HSE06 gives Al2Fe7 [P-3m1] a net magnetic moment per formula unit of 19.17 μB. r2SCAN predicts that ScNaGe2O6 [C2/c] has a net magnetic moment per formula unit of 0.00 μB. r2SCAN predicts that Al3TiZr4 [Fmmm] (remark: another spin order may be lower) has a net magnetic moment per formula unit of 1.48 μB. HISS gives NiCoLa2O5 [P-1] (remark: another spin order may be lower) a net magnetic moment per formula unit of 3.00 μB. r2SCAN predicts that tin(II) sulfide (SnS) [R3] has a net magnetic moment per formula unit of 0.00 μB. PBE+U predicts that Zn10CdGd [Imma] (remark: another spin order may be lower) has a net magnetic moment per formula unit of 7.22 μB. r2SCAN gives AlTlSiO4 [Pnma] a net magnetic moment per formula unit of 0.00 μB. r2SCAN gives AgMgDy [P-62m] (remark: 4f moments left out) a net magnetic moment per formula unit of 0.00 μB. r2SCAN+rVV10 predicts that MoHg3O6 [P-1] has a net magnetic moment per formula unit of 0.00 μB. r2SCAN+rVV10 predicts that lanthanum vanadate (LaVO4) [P21/c] has a net magnetic moment per formula unit of 0.00 μB. r2SCAN+rVV10 predicts that Pd3NdH4 [C2] (remark: 4f moments left out) has a net magnetic moment per formula unit of 0.00 μB. PBEsol gives Os3CoV4 [Im-3m] (remark: another spin order may be lower) a net magnetic moment per formula unit of 2.83 μB. r2SCAN gives HfMnAl [Imma] a net magnetic moment per formula unit of 0.00 μB. r2SCAN gives Ga8SbAs7 [F-43m] a net magnetic moment per formula unit of 0.00 μB. LDA gives ilmenite nickel(II) titanate [R-3] (remark: other calculations of this phase find no net moment) a net magnetic moment per formula unit of 2.0 μB. r2SCAN gives Co4ZnSi3 [R3] a net magnetic moment per formula unit of 2.14 μB. r2SCAN+rVV10 gives CdHgS2 [Pna21] a net magnetic moment per formula unit of 0.00 μB. r2SCAN predicts that Au5Cu7 [C2/m] has a net magnetic moment per formula unit of 0.00 μB. r2SCAN+U+rVV10 predicts that cesium tetrachlorocuprate(II) (Cs2CuCl4) [Pnma] has a net magnetic moment per formula unit of 0.50 μB. r2SCAN predicts that Ir2SiO6 [P4222] (remark: the magnetic order is undecided) has a net magnetic moment per formula unit of 0.22 μB. r2SCAN predicts that Au3P2 [R-3m] has a net magnetic moment per formula unit of 0.00 μB. r2SCAN gives Ti4CrN5 [I4/mmm] a net magnetic moment per formula unit of 2.33 μB. HSE06 gives SrBaRhO4 [I4mm] (remark: doubtful) a net magnetic moment per formula unit of 1.00 μB. r2SCAN gives Sc2GeTe [R-3m] a net magnetic moment per formula unit of 0.00 μB.